| Crystal | Symmetry | Functional | Flatness of the equilibrium shape | Sphericity of the equilibrium shape |
|---|---|---|---|---|
| ScAl3N4 | Amm2, #38 | r2SCAN | 1.01 | 0.90 |